{"compound": "ordered HgSe0.5S0.5", "space_group": "#122", "system": "n-type conduction", "method": "r2SCAN+SOC", "remark": "The undoped crystal's own electrons and holes change the coefficient by 10 μV/K or more up to 10¹⁸ per cm³ at 300 K, up to 10¹⁹ at 600 K and up to 10¹⁹ at 900 K, and the second set's often at heavier doping and lower temperature too. Those values hang on the gap, and on giving electrons and holes the same relaxation time. r2SCAN can close a real gap. HSE06 gives these bands a gap of 0.01 eV", "highest power factor over relaxation time (300 K) [×10¹⁰ W/(m K² s)]": 0.79, "highest power factor over relaxation time (600 K) [×10¹⁰ W/(m K² s)]": 2.4, "highest power factor over relaxation time (900 K) [×10¹⁰ W/(m K² s)]": 4.9}
{"compound": "cubic CdO2", "space_group": "Pa-3", "system": "holes", "method": "HSE06+SOC", "highest power factor over relaxation time (300 K) [×10¹⁰ W/(m K² s)]": 18, "highest power factor over relaxation time (600 K) [×10¹⁰ W/(m K² s)]": 60, "highest power factor over relaxation time (900 K) [×10¹⁰ W/(m K² s)]": 99}
{"compound": "PbSe2 (lead diselenide)", "space_group": "#140", "system": "holes in the valence band", "method": "r2SCAN+SOC", "remark": "The undoped crystal's own electrons and holes change the coefficient by 10 μV/K or more up to 10²⁰ per cm³ at 300 K, up to 10²⁰ at 600 K and up to 10²⁰ at 900 K, and the second set's often at heavier doping and lower temperature too. Those values, of which some even have their sign reversed, hang on the overlap, and on giving electrons and holes the same relaxation time. r2SCAN can close a real gap. HSE06 gives these bands no gap", "highest power factor over relaxation time (300 K) [×10¹⁰ W/(m K² s)]": 9.4, "highest power factor over relaxation time (600 K) [×10¹⁰ W/(m K² s)]": 23, "highest power factor over relaxation time (900 K) [×10¹⁰ W/(m K² s)]": 37}
{"compound": "AgGaTe2 (silver gallium telluride)", "space_group": "#115", "system": "holes in the valence band", "method": "r2SCAN+SOC", "remark": "The undoped crystal's own electrons and holes change the coefficient by 10 μV/K or more up to 10¹⁹ per cm³ at 300 K, up to 10¹⁹ at 600 K and up to 10²⁰ at 900 K, and the second set's often at heavier doping and lower temperature too. Those values, of which some even have their sign reversed, hang on the gap, and on giving electrons and holes the same relaxation time. r2SCAN usually makes a gap too narrow. HSE06 gives these bands a gap of 0.31 eV", "highest power factor over relaxation time (300 K) [×10¹⁰ W/(m K² s)]": 6.5, "highest power factor over relaxation time (600 K) [×10¹⁰ W/(m K² s)]": 27, "highest power factor over relaxation time (900 K) [×10¹⁰ W/(m K² s)]": 53}
{"compound": "MgZrPt2Sb2", "space_group": "#122", "system": "holes in the valence band", "method": "r2SCAN+SOC", "remark": "The undoped crystal's own electrons and holes change the coefficient by 10 μV/K or more up to 10¹⁹ per cm³ at 600 K and up to 10¹⁹ at 900 K, and the second set's often at heavier doping and lower temperature too. Those values hang on the gap, and on giving electrons and holes the same relaxation time. HSE06 gives these bands a gap of 0.46 eV", "highest power factor over relaxation time (with a coefficient of at least 100 microvolt per K, 300 K) [×10¹⁰ W/(m K² s)]": 3.2, "highest power factor over relaxation time (with a coefficient of at least 100 microvolt per K, 600 K) [×10¹⁰ W/(m K² s)]": 15}
{"compound": "SrTi2O5", "space_group": "Cmcm", "system": "holes", "method": "HSE06+SOC", "highest power factor over relaxation time (300 K) [×10¹⁰ W/(m K² s)]": 16, "highest power factor over relaxation time (600 K) [×10¹⁰ W/(m K² s)]": 32, "highest power factor over relaxation time (900 K) [×10¹⁰ W/(m K² s)]": 47}
{"compound": "pyrochlore Sn2Ta2O7", "system": "n-type conduction", "method": "HSE06+SOC", "highest power factor over relaxation time (300 K) [×10¹⁰ W/(m K² s)]": 17, "highest power factor over relaxation time (600 K) [×10¹⁰ W/(m K² s)]": 26, "highest power factor over relaxation time (900 K) [×10¹⁰ W/(m K² s)]": 31}
{"compound": "Ca3SnTe4", "space_group": "#123", "system": "holes in the valence band", "method": "r2SCAN+SOC", "remark": "The undoped crystal's own electrons and holes change the coefficient by 10 μV/K or more up to 10¹⁸ per cm³ at 900 K, and the second set's often at heavier doping and lower temperature too. Those values hang on the gap, and on giving electrons and holes the same relaxation time. r2SCAN usually makes a gap too narrow. HSE06 gives these bands a gap of 0.86 eV", "highest power factor over relaxation time (300 K) [×10¹⁰ W/(m K² s)]": 9.0, "highest power factor over relaxation time (600 K) [×10¹⁰ W/(m K² s)]": 16}